DFT results

r2SCAN meta-GGA predicts that hexagonal Sr2In (space group P63/mmc, hexagonal) has a volume of the conventional unit cell (6 atoms) of 229.5 Å³.
GAM gives Sn5SSe4 (space group C2/m) a volume of the conventional unit cell of 595.3 Å³ and a number of atoms in the cell of 20.